Computed values

Q: What does r2SCAN+U give for Li₂Co₃MnO₈ (C2/m, #12)?
A: The distance to the next valence band of its spin is 0.08 eV.

Task: estimate the r2SCAN+U result for Na₂Li₂CoTeO₆ (C2, #5).
Answer: distance to the next valence band of its spin 0.05 eV

Task: estimate the r2SCAN+rVV10 result for CsBe₂NpCl₈ (R-3, #148).
Answer: distance to the next valence band of its spin 0.11 eV and distance to the valence top of the other spin 1.53 eV

Task: estimate the r2SCAN+U+rVV10 result for AgCoF₆ (P-1, #2).
Answer: distance to the next valence band of its spin 0.57 eV

Task: estimate the r²SCAN result for Tl₂RuF₆ (C2/m, #12).
Answer: distance to the next valence band of its spin 0.66 eV

Task: estimate the r²SCAN result for Gd₂OS₂ (P2₁/c, #14).
Answer: distance to the next valence band of its spin 0.00 eV

Task: estimate the r2SCAN+rVV10 result for Tl2RuBr6 (C2/m).
Answer: distance to the next valence band of its spin 0.39 eV

Q: What does r2SCAN+U give for Na3NiSc2O6 (C2/m)?
A: The distance to the next valence band of its spin is 0.51 eV.

Task: estimate the r2SCAN+U result for Mg2MnSbO6 (P21/m).
Answer: distance to the next valence band of its spin 0.21 eV

Q: What does r2SCAN+rVV10 give for Rb₂NpS₄ (I4/mmm, #139)?
A: The distance to the next valence band of its spin is 0.05 eV.

Q: What does r²SCAN give for Ca₃Fe₄P₄ (I-43m, #217)?
A: The distance to the next valence band of its spin is 0.00 eV.

Task: estimate the r2SCAN+U result for KBaUBr₆ (P-31c, #163).
Answer: distance to the next valence band of its spin 0.00 eV and distance to the valence top of the other spin 2.42 eV

Task: estimate the r²SCAN result for Ca₄FeN₄ (Ibca, #73).
Answer: distance to the next valence band of its spin 0.10 eV

Q: What does r²SCAN give for CaGeIrO₅ (C2/c, #15)?
A: The distance to the next valence band of its spin is 0.01 eV.

Q: What does r2SCAN+U give for BaCdCoF₆ (P-31c, #163)?
A: The distance to the next valence band of its spin is 0.00 eV and the distance to the valence top of the other spin is 0.87 eV.

Task: estimate the r²SCAN result for PbCrOsO₆ (P312, #149).
Answer: distance to the next valence band of its spin 0.10 eV

Q: What does r2SCAN+rVV10 give for GdBiTe₃ (R3m, #160)?
A: The distance to the next valence band of its spin is 0.20 eV.

Task: estimate the r²SCAN result for K₃Tl₃MnO₈ (R-3m, #166).
Answer: distance to the next valence band of its spin 0.03 eV

Task: estimate the r2SCAN+U result for Na₃CeI₄Br₂ (C2, #5).
Answer: distance to the next valence band of its spin 0.55 eV and distance to the valence top of the other spin 0.55 eV

Q: What does r2SCAN+U give for Ba₃CeFe₂O₈ (P-3m1, #164)?
A: The distance to the next valence band of its spin is 0.00 eV.

Task: estimate the r2SCAN+rVV10 result for KPuI₆ (R-3, #148).
Answer: distance to the next valence band of its spin 0.00 eV

Q: What does r2SCAN+U give for Na₂BaUF₈ (P1, #1)?
A: The distance to the next valence band of its spin is 0.07 eV.

Task: estimate the r2SCAN+U result for Rb₂KUF₆ (P2₁/c, #14).
Answer: distance to the next valence band of its spin 0.00 eV

Q: What does r²SCAN give for CsNp3O9 (P6/mmm)?
A: The distance to the next valence band of its spin is 0.55 eV.